DFT results

According to r²SCAN, PtSb2Ti6 (space group No. 189) has a colour CIELAB (L*) of 77, a colour CIELAB (a*) of 4, a colour CIELAB (b*) of 3 and a colour CIELAB (C*) of 5.

At the r²SCAN level, NiRhTa6 (space group No. 200) shows a colour CIELAB (L*) of 84, a colour CIELAB (a*) of 1, a colour CIELAB (b*) of -2 and a colour CIELAB (C*) of 2.

At the r²SCAN level, AcNi2PaSi2 (space group No. 164) shows a colour CIELAB (L*) of 77, a colour CIELAB (a*) of 0.00, a colour CIELAB (b*) of 7 and a colour CIELAB (C*) of 7.

According to r²SCAN, BIr6Pa2 (space group No. 225) has a colour CIELAB (L*) of 77, a colour CIELAB (a*) of 0.00, a colour CIELAB (b*) of 2 and a colour CIELAB (C*) of 2.

At the r²SCAN level, AuNNb3 (space group No. 63) shows a colour CIELAB (L*) of 79, a colour CIELAB (a*) of 0.00, a colour CIELAB (b*) of 1 and a colour CIELAB (C*) of 1.

According to r²SCAN, Ga2PdRh3 (space group No. 26) has a colour CIELAB (L*) of 84, a colour CIELAB (a*) of -1, a colour CIELAB (b*) of 6 and a colour CIELAB (C*) of 6.

According to r²SCAN, Ag4Ba2In3Mg (space group No. 115) has a colour CIELAB (L*) of 85, a colour CIELAB (a*) of -4, a colour CIELAB (b*) of 7 and a colour CIELAB (C*) of 8.

According to r²SCAN, CoPt5 (space group No. 123) has a colour CIELAB (L*) of 88, a colour CIELAB (a*) of 1, a colour CIELAB (b*) of 3 and a colour CIELAB (C*) of 3.

At the r²SCAN level, ScSi2Y3 (space group No. 71) shows a colour CIELAB (L*) of 75, a colour CIELAB (a*) of -1, a colour CIELAB (b*) of 5 and a colour CIELAB (C*) of 6.

According to r²SCAN, Sr2Pd6Si (space group R-3m) has a colour CIELAB (L*) of 76, a colour CIELAB (a*) of 1, a colour CIELAB (b*) of 0.00 and a colour CIELAB (C*) of 1.

According to r²SCAN, CaCuNi2 (space group No. 160) has a colour CIELAB (L*) of 79, a colour CIELAB (a*) of 0.00, a colour CIELAB (b*) of 0.00 and a colour CIELAB (C*) of 1.

At the r²SCAN level, YCu4Al8 (space group I4/mmm) shows a colour CIELAB (L*) of 84, a colour CIELAB (a*) of 0.00, a colour CIELAB (b*) of -2 and a colour CIELAB (C*) of 2.

According to r²SCAN, LuPd2Si (space group No. 62) has a colour CIELAB (L*) of 77, a colour CIELAB (a*) of 0.00, a colour CIELAB (b*) of 4 and a colour CIELAB (C*) of 4.

At the r²SCAN level, Ge4LuZr (space group No. 38) shows a colour CIELAB (L*) of 78, a colour CIELAB (a*) of 2, a colour CIELAB (b*) of 3 and a colour CIELAB (C*) of 4.

At the r²SCAN level, AgIn4 (space group No. 87) shows a colour CIELAB (L*) of 95, a colour CIELAB (a*) of 0.00, a colour CIELAB (b*) of 0.00 and a colour CIELAB (C*) of 0.00.

According to r²SCAN+rVV10, Ba2RhPtBi4 (space group Amm2) has a colour CIELAB (L*) of 73, a colour CIELAB (a*) of 1, a colour CIELAB (b*) of 4 and a colour CIELAB (C*) of 4.

According to r²SCAN, C2MoSc (space group No. 166) has a colour CIELAB (L*) of 75, a colour CIELAB (a*) of -3, a colour CIELAB (b*) of 6 and a colour CIELAB (C*) of 7.

At the r²SCAN level, PdPt3Si4Y2 (space group No. 115) shows a colour CIELAB (L*) of 71, a colour CIELAB (a*) of 1, a colour CIELAB (b*) of 7 and a colour CIELAB (C*) of 7.

According to r²SCAN, LaN3Rh (space group No. 65) has a colour CIELAB (L*) of 71, a colour CIELAB (a*) of -3, a colour CIELAB (b*) of -2 and a colour CIELAB (C*) of 4.

At the r²SCAN level, Dy2Ge5Ru3 (space group No. 72) shows a colour CIELAB (L*) of 73, a colour CIELAB (a*) of -2, a colour CIELAB (b*) of 0.00 and a colour CIELAB (C*) of 2.

According to r²SCAN, Ge2In5La4 (space group No. 10) has a colour CIELAB (L*) of 77, a colour CIELAB (a*) of 0.00, a colour CIELAB (b*) of 3 and a colour CIELAB (C*) of 3.

At the r²SCAN level, AsFe2 (space group No. 129) shows a colour CIELAB (L*) of 76, a colour CIELAB (a*) of 3 and a colour CIELAB (b*) of 6.

At the r²SCAN level, GeNi12Sb3 (space group No. 123) shows a colour CIELAB (L*) of 82, a colour CIELAB (a*) of 1, a colour CIELAB (b*) of 11 and a colour CIELAB (C*) of 11.

At the r²SCAN level, AgCCa2Rh (space group No. 123) shows a colour CIELAB (L*) of 73, a colour CIELAB (a*) of 2, a colour CIELAB (b*) of -2 and a colour CIELAB (C*) of 3.